According to r2SCAN meta-GGA, Al2 O8 Si2 Yb1 (space group P-3c1) has an energy above the convex hull of 5 meV/atom, an E_coh of 6.38 eV per atom, a D(E_F) of 0.14 per eV per atom, an unenhanced Sommerfeld coefficient γ of 4.4 mJ/(mol K²), a crystal density of 4.04 g cm⁻³ and a spin-orbit-corrected formation energy per atom of -3.195 eV per atom.
According to r2SCAN meta-GGA, Ag1 Au1 Sr2 (space group Amm2) has an energy above the convex hull of 0.0 meV/atom, an E_coh of 3.03 eV per atom, a D(E_F) of 0.61 per eV per atom, an unenhanced Sommerfeld coefficient γ of 5.76 mJ/(mol K²), a crystal density of 6.55 g cm⁻³ and a spin-orbit-corrected formation energy per atom of -0.557 eV per atom.
At the r2SCAN meta-GGA level, Zr5AlPb3 (space group P63/mcm) shows an energy above the convex hull of 0.0 meV/atom, an E_coh of 4.95 eV per atom, a D(E_F) of 0.63 per eV per atom, an unenhanced Sommerfeld coefficient γ of 13.41 mJ/(mol K²), a crystal density of 9.15 g cm⁻³ and a spin-orbit-corrected formation energy per atom of -0.462 eV per atom.
According to DFT (PBEsol), Cd3 Te4 Zn1 (space group P-4m2) has a lowest optical-branch frequency at the BZ center (negative for an imaginary mode) of 34.53 cm^-1, an average linear thermal expansion coefficient at 300 K of 5.988 10⁻⁶/K, a macroscopic Grüneisen parameter at 300 K of 0.631, a C_p(300 K) of 194.96 J/(mol K) and an entropy at 298.15 K of 367.44 J/(mol K).
According to r2SCAN meta-GGA, Ca2Pd4AlSn3 (space group P-4m2) has an energy above the convex hull of 72 meV/atom, an E_coh of 4.11 eV per atom, a D(E_F) of 0.51 per eV per atom, an unenhanced Sommerfeld coefficient γ of 12.1 mJ/(mol K²), a crystal density of 6.90 g cm⁻³ and a spin-orbit-corrected formation energy per atom of -0.716 eV per atom.
At the PBEsol+DMFT level, Ti2RuPtGa2 (space group P-6m2) shows an electronic heat capacity coefficient of 9.888 mJ/(mol K²).
At the r2SCAN meta-GGA level, Cu2 Ga3 Hf1 (space group Cmmm) shows an energy above the convex hull of 85 meV/atom, an E_coh of 4.02 eV per atom, a D(E_F) of 0.31 per eV per atom, an unenhanced Sommerfeld coefficient γ of 4.38 mJ/(mol K²), a crystal density of 9.53 g cm⁻³ and a spin-orbit-corrected formation energy per atom of -0.239 eV per atom.
At the r2SCAN meta-GGA level, MgHfIn2 (space group P4/mmm) shows an energy above the convex hull of 6 meV/atom, an E_coh of 3.44 eV per atom, a D(E_F) of 0.32 per eV per atom, an unenhanced Sommerfeld coefficient γ of 3.00 mJ/(mol K²), a crystal density of 8.49 g cm⁻³ and a spin-orbit-corrected formation energy per atom of -0.223 eV per atom.
At the r2SCAN meta-GGA level, Cu3 P1 Se4 (space group I-42m) shows an isochoric molar heat capacity at 50 K of 68.0 J/(mol K), an isochoric molar heat capacity at 100 K of 130.4 J/(mol K), an isochoric molar heat capacity at 200 K of 174.4 J/(mol K), an isochoric molar heat capacity at 298 K of 187.2 J/(mol K), an isochoric molar heat capacity at 600 K of 196.0 J/(mol K) and an isochoric molar heat capacity at 1000 K of 198.4 J/(mol K).
At the PBEsol+DMFT level, Al1 Co2 Zr1 (space group P4/mmm) (P4/mmm order with 67% unlike pairs) shows an electronic heat capacity coefficient of 15.120 mJ/(mol K²).
At the PBEsol+DMFT level, Al1 Cu1 Ni4 P1 (space group P4/mmm) shows an electronic heat capacity coefficient of 9.576 mJ/(mol K²).
At the PBEsol+DMFT level, the (110) surface of TaWCr2 (space group Fm-3m) (8.6 Å film) shows an electronic heat capacity coefficient of 13.988 mJ/(mol K²).